DFT results

Mn3Pd5 (P2/m) by DFT (r2SCAN) => volume of the conventional unit cell 118.9 Å³, number of atoms in the cell 8, volume per atom 14.86 Å³
Zr4Sn4Fe2CoNi (P4) by DFT-PBEsol => volume of the conventional unit cell (12 atoms) 208.4 Å³
Ca2HfTiO6 (P4/mcc) by MACE-MPA-0+D3(BJ) (machine-learned potential) => volume of the conventional unit cell 242.4 Å³, number of formula units Z 2
Mo2ZnN (P63/mmc) by DFT (r2SCAN) => volume of the conventional unit cell (Z = 2) 100.4 Å³
ordered Nb0.8Ta0.2C (Amm2) by PET-MAD-S 1.6 (machine-learned potential) => volume of the conventional unit cell 233.0 Å³, number of atoms in the cell 20
RhAl3 (Pm-3n) by DFT (LDA) => volume of the conventional unit cell (8 atoms) 113.4 Å³
Li4MgZr15N20 (Pm) by DFT (r2SCAN) => volume of the conventional unit cell (Z = 1) 465.6 Å³
Li2PbGeTe4 (I-42m) by DFT (r2SCAN) => volume of the conventional unit cell 481.3 Å³, number of formula units Z 2
Cu5Zn2Si (I4/mmm) by DFT (r2SCAN) => volume of the conventional unit cell 192.5 Å³, number of atoms in the cell 16
NaCaSnSbO6 (R-3) by DFT (r2SCAN) => volume of the conventional unit cell (hexagonal axes) 788.4 Å³, number of atoms in the cell 60
tetragonal WSi2 (I4/mmm) by MACE-MPA-0 (machine-learned potential) => volume of the conventional unit cell (Z = 2) 81.07 Å³
Ca2MgAg4Ga3 (P-4m2) by hybrid DFT (HSE06) => volume of the conventional unit cell 217.1 Å³, number of formula units Z 1
Ge2Ga2S5 (P-3m1) by r2SCAN+rVV10 => volume of the conventional unit cell (Z = 1) 170.8 Å³, volume per atom 18.98 Å³
chalcopyrite CuAlTe2 by PET-MAD-S 1.6 (machine-learned potential) => volume of the conventional unit cell 438.8 Å³, number of formula units Z 4
Al3P2N (P-4m2) by vdW-DF-cx => volume of the conventional unit cell 201.4 Å³, number of formula units Z 2
ordered AlAs0.25P0.75 (P-43m) by GFN1-xTB (tight binding) => volume of the conventional unit cell (8 atoms) 171.3 Å³